Computed values

Ga1 In3 Te4 (I422, no. 97); DFT (PBE); unit-cell volume 512.3 Å³; number of formula units Z 2